Calculated properties

- Mo₃Ag [Pm3̄n]: hybrid DFT (HSE06) conventional cell volume 124.8 Å³, number of formula units Z 2